{"compound": "monoclinic SnReS2Se2", "space_group": "Cm", "method": "rVV10", "unit cell volume [Å³]": 281.5, "number of formula units Z": 2}
{"compound": "tetragonal Sr2HfZrO6", "space_group": "P4/mmm", "method": "DFT (PBEsol)", "unit cell volume [Å³]": 139.3, "number of formula units Z": 1}
{"compound": "Sn9Si", "space_group": "I-4", "method": "HSE03", "unit cell volume [Å³]": 671.5, "number of formula units Z": 2, "volume per atom [Å³]": 33.57}
{"compound": "cubic HfS2", "space_group": "Fm-3m", "method": "DFT (PBE)", "unit cell volume [Å³]": 242.1, "number of formula units Z": 4}